Computed values

We ran r2SCAN + SOC on hole carriers in fluor-topaz (Al2SiO4F2) and found that its max. power factor/τ (T = 300 K) is 8.1 ×10¹⁰ W/(m K² s), its max. power factor/τ (T = 600 K) is 18 ×10¹⁰ W/(m K² s) and its max. power factor/τ (T = 900 K) is 23 ×10¹⁰ W/(m K² s).

We ran HSE06 on Ba2Lu2O5 (Ima2, #46) and found that its calculated largest E_g near the Fermi energy is 3.805 eV and its calculated energy separation between the highest filled and lowest empty states is 3.805 eV.

When NbMn3Ga2C2 (P3m1, #156) (spins ferromagnetic) is calculated with r²SCAN, the net magnetization is 0.81 Bohr magnetons per atom.

When Sr3Ga3Ge2TaO14 (P321) (at 600 K) is calculated with r²SCAN, the median MFP of heat-carrying phonons is 2.6 nm, the median v_g (heat carriers) is 2.2 km s⁻¹ and the median relaxation time of heat-carrying phonons is 1.4 ps.

We ran r2SCAN+U on copper pyrovanadate (P-1, #2) and found that its mass density is 4.22 g/cm3 and its formation energy with respect to competing phases is 6 meV atom⁻¹. In experiments on Cu2V2O7 (β (ziesite), C2/c), the density is 3.86 g/cm³ (measured specific gravity, synthetic).

We ran r²SCAN on ScNi2 (Fd-3m, #227) (remark: without LO-TO splitting) and found that its maximum zone-center phonon frequency (no LO-TO splitting) is 328 cm-1.

We ran rev-vdW-DF2 on Ru3Ni3Ge2Si2 (Cm, #8) (+1% biaxial strain in the (010) plane) and found that its electronic DOS in a window of about ±0.2 eV centered on the Fermi energy is 0.722 states/eV per atom.

When BiInS3 (R-3, #148) is calculated with MACE-MPA-0 (machine-learned potential), the E_f is -0.42 eV per atom.

When substitutional manganese on the zinc site (Mn_Zn) in silver zinc phosphate (P21, #4) (site 2a at 0.06 0.69 0.67) is calculated with r2SCAN with HSE06 band edges (remark: further charges may be stable), the ZPL of the conduction-band-to-defect transition (initial charge state +1) is 2.74 eV, the E_rel (e⁻ capture at q = +1) is 1.20 eV, the average vibrational quantum for electron capture by a centre of charge +1 is 78 meV, the classical barrier for electron capture by multiphonon emission at a center of charge +1 is 0.49 eV, the luminescence peak if a centre of charge +1 captures an electron radiatively is 1.54 eV and the 300 K emission peak width (FWHM) for capture of a CBM electron by the +1 charge state is 0.76 eV.

We ran r2SCAN+rVV10 with HSE06 band edges on Sr2Ta2O7(010) on GdGaO3(001) (remark: 4f levels left out) and found that its E_v(Sr2Ta2O7) - E_v(GdGaO3) is -1.03 eV and its E_c(Sr2Ta2O7) - E_c(GdGaO3) is -2.50 eV.

When CuCr(NH3)4O4 (C2/c, #15) is calculated with r2SCAN+U+rVV10, the net magnetization is 0.00 Bohr magnetons per atom.

When TiNi2Pt (Cmcm, #63) is calculated with r²SCAN, the absorption cross section per unit volume of a small sphere in water from 400 to 700 nm is 7.7 μm²/μm³ and the absorption cross section per unit volume of a small sphere in water from 700 to 1350 nm is 2.1 μm²/μm³.

We ran HSE06 + SOC on Ca2MgBiN (P4/mmm, #123) and found that its intrinsic a-axis thermopower at 300 K is 2 μV/K, its intrinsic a-axis thermopower at 600 K is -23 μV/K, its intrinsic a-axis thermopower at 900 K is -46 μV/K, its S_c (undoped, 300 K) is 53 μV/K, its S_c (undoped, 600 K) is 62 μV/K and its S_c (undoped, 900 K) is 72 μV/K.

When W3Ge4Si2 (C222, #21) is calculated with GGA-PBEsol, the lowest zone-center optical phonon frequency (negative if imaginary) is 115.5 cm-1.

When CIN (R3m, #160) (at 3 GPa) is calculated with HSE06+D3, the calculated direct gap E_g,dir is 5.496 eV.

We ran r²SCAN on Co8Si (I4/mmm) and found that its mass density is 8.50 g/cm3, its cohesive energy of the solid is 4.75 eV per atom and its DOS at E_F is 0.61 per eV per atom.

We ran r2SCAN+rVV10 on AuBi2As (R3m, #160) and found that its ħω_p (intraband, unscreened) is 6.13 eV, its lowest of the three principal unscreened plasma energies is 5.55 eV, its first (lowest) plasmon energy is 14.46 eV, its LSPR quality factor −ε′/ε″ (λ = 633 nm) is 0.88, its percentage of solar radiation absorbed by an opaque slab is 22 % and its T_lum (film thickness 10 nm) is 13 %.

When amorphous B19Si17.5O63.5 is calculated with r2SCAN+rVV10 (remark: a learned potential made the glass), the ρ is 2.117 g/cm3, the Young's modulus is 42.922 GPa, the average cation coordination is 3.475, the mean bond length ⟨d⟩ is 1.506 Å and the energy of formation ΔE_f is -2.749 eV per atom.

When CaMg4Ge3 (P4/mmm, #123) is calculated with PET-OMAD-S (machine-learned potential) (remark: without LO-TO splitting), the maximum zone-center phonon frequency (no LO-TO splitting) is 286 cm-1.

When SrEr2O4 (Pnma, #62) is calculated with HSE06, the high-frequency dielectric constant is 3.68, the refractive index n is 1.92, the optical anisotropy Δn is 0.044, the sub-gap reflectivity R is 0.099 and the electronic polarisability is 11.2 Å³ per formula unit.

We ran GGA-PBEsol on CdIn (I41md, #109) (wavelength: 633, thickness: 10) and found that its average C_abs/V of a small sphere in water (λ = 400–700 nm) is 5.1 μm² per μm³, its average C_abs/V of a small sphere in water (λ = 700–1350 nm) is 1.4 μm² per μm³ and its mean imaginary relative permittivity ε″ due to interband transitions in the 800–2500 nm range is 67.5.

We ran GGA-PBEsol on HfPt3Pd4 (0 1 0) (Immm, #71) (9.9 Å film) and found that its calculated E_g is 0.00 eV.

When SrCuZnGe2 (I-4m2, #119) is calculated with vdW-DF-C09, the electronic DOS in a window of about ±0.2 eV centered on the Fermi energy is 0.218 states/eV per atom, the arithmetic mean of the Voigt and Reuss shear moduli is 49.71 GPa, the Hill Young's modulus E_H is 121.7 GPa, the elastic stiffness c11 is 148.1 GPa, the elastic stiffness c12 is 28.85 GPa and the elastic stiffness c13 is 43.42 GPa.

When Ca2PtGe (Amm2, #38) is calculated with HSE06, the calculated E_g is 0.00 eV.

We ran a learned potential on amorphous La52Si48 oxide and found that its ρ is 4.632 g/cm3, its number density n is 67.283 atoms/nm³ and its mean coordination of the cations is 5.729.

When interstitial silicon (Si_i) in SrSi7N10 (Pc, #7) (in the growth that favours it most) is calculated with r2SCAN with HSE06 band edges, the formation energy with the Fermi level at midgap is 3.46 eV.

We ran Ziman's formula (on r2SCAN's electron-phonon coupling, with PBEsol's spin-orbit correction) on TiTaTc2 (Fm-3m, #225) (spin-orbit: if heavy) and found that its phonon-limited TCR at 300 K (r2SCAN, including any SOC correction) is 0.384 % per K.

We ran r²SCAN on Y2NbRu5Si2 (P4/mbm, #127) and found that its electronic density of states at the Fermi level N(E_F) is 0.28 per eV per atom.

We ran r²SCAN on CaTi2Al20 (Fd-3m, #227) and found that its plasma frequency is 2.91 eV, its Fermi velocity v_F (rms) is 4.14 ×10⁵ m/s and its ρλ is 27.8 ×10⁻¹⁶ Ω m².

When the neutral oxygen vacancy (V_O) in alpha-zinc metaphosphate (site 8f at 0.15 0.26 0.19, O-rich) is calculated with r²SCAN, the ΔE_f without atomic relaxation is 4.71 eV and the change in total magnetization is 0.0 μB.

When Be2Si2AsP3 (C2, #5) is calculated with full matrix elements in PBEsol, on HSE06's bands, the μ_e from full e–ph matrix elements is 840 cm²/Vs.

When Y2PdAl6 (P-3m1, #164) is calculated with r²SCAN, the ρ(300 K) is 30.2 μΩ·cm.